DFT results

## ZnMg₃Si₂O₈ (Cm, #8), +2% [001] uniaxial strain
DFT-HSE06 results
lowest zone-center optical phonon frequency (negative if imaginary): 80.73 cm-1

## W₄HfSc (F4̄3m, #216)
DFT-r2SCAN results
remark: metallic, and in good metals electrons carry most of the heat
κe (Wiedemann–Franz, 300 K): 40 W/(m K)
K/μ: 2.53
longitudinal elastic wave velocity (vl): 4.71 km/s
sound velocity vT (shear mode): 2.40 km/s
average speed of sound: 2.69 km/s
Debye temperature θD: 304 K
minimum lattice thermal conductivity κ_min: 0.76 W/(m K)

## Tc₂NiAgO₈ (C2/m, #12)
r2SCAN+U results
principal component of the electric field gradient at the silver site: 3.89 ×10²¹ V/m²
electric field gradient asymmetry η at the silver nucleus: 0.13
principal component of the electric field gradient at the nickel site: -1.57 ×10²¹ V/m²
electric field gradient asymmetry η at the nickel nucleus: 0.45
size of the Ni NMR quadrupolar coupling CQ: 6.14 MHz
highest Ni NQR frequency: 3.17 MHz

## AlPd (P2₁3, #198), +2% biaxial strain parallel to (001), zero out-of-plane strain
PET-MAD-S 1.6 (machine-learned potential) results
lowest zone-center optical phonon frequency (negative if imaginary): 110.5 cm-1

## AlPdIrMn (I4̄m2, #119)
DFT-r2SCAN results
total DOS at the Fermi energy calculated with SOC: 0.14 per eV per atom

## amorphous La49Al28Zr23 oxide
r2SCAN+rVV10 results
remark: a learned potential made the glass
density ρ: 5.415 g/cm^3
elastic modulus (E): 98.151 GPa
mean coordination of the cations: 6.043
mean bond length: 2.268 Å
formation energy: -3.603 eV/atom

## WN₂ (R3̄m, #166)
BEEF-vdW results
calculated E_gap: 0.00 eV

## AlZnAu₆ (I4/mmm, #139)
DFT-r2SCAN results
incompressibility: 146 GPa

## ScAs₃O₉ (Cc, #9), holes
HSE06 + spin-orbit coupling results
remark: The holes are so heavy that they may hop rather than move in bands, which the calculation assumes
Seebeck coefficient at 600 K and a carrier concentration of 1e+18 cm⁻³: 766 μV/K
Seebeck coefficient at 600 K and a carrier concentration of 1e+19 cm⁻³: 568 μV/K
Seebeck coefficient at 600 K and a carrier concentration of 1e+20 cm⁻³: 369 μV/K
Seebeck coefficient at 600 K and a carrier concentration of 1e+21 cm⁻³: 167 μV/K

## HfMgSiO₅ (C2/c, #15)
DFT-r2SCAN results
average volume per atom: 12.8 Å³/atom

## PdMg₆O₈ (Fm3̄m, #225)
DFT-r2SCAN results
αe: 2.04
stabilisation energy of the electron polaron: 161 meV
electron polaron effective mass: 1.3 m₀
hole Fröhlich coupling constant: 6.65
⟨ħω_LO⟩: 77 meV

## UNa₄O₅ (I4/m, #87), (001) slab, terminated by UNa4O5 over UNa4O5
DFT-r2SCAN results
outward displacement of the outermost Na atoms relative to the slab centre: 0.01 Å
outward displacement of the outermost U atoms relative to the slab centre: -0.02 Å